DFT results

| Compound | Symmetry | Functional | C_v(50 K) [J/(mol K)] | C_v(100 K) [J/(mol K)] | C_v(200 K) [J/(mol K)] | C_v(298 K) [J/(mol K)] | C_v(600 K) [J/(mol K)] | C_v(1000 K) [J/(mol K)] | lab value |
|---|---|---|---|---|---|---|---|---|---|
| monoclinic Co₂Si(P₂O₇)₂ | C2/c, monoclinic | r²SCAN+U | 46 | 132 | 252 | 328 | 443 | 489 | - |
| trigonal SrMnPtO₆ | P312, trigonal | r2SCAN | 29.7 | 69.3 | 132.3 | 169.2 | 207.9 | 217.8 | - |
| trigonal RbKCd₂P₂ | P-3m1, trigonal | r²SCAN+rVV10 | 68.4 | 108.6 | 134.4 | 142.2 | 147.6 | 148.8 | - |
| γ′-GaSe | R-3m, rhombohedral | r²SCAN+rVV10 | 16.0 | 32.0 | 43.8 | 47.0 | 49.2 | 49.6 | GaSe (phase not stated): heat capacity = 11.594 cal/(mol K) (298 K) |